Calculated properties

| Compound | Space group | Method | Volume [Å³ per atom] |
|---|---|---|---|
| In2HgCs2Cl6 | P-1 | r2SCAN+rVV10 | 38.0 |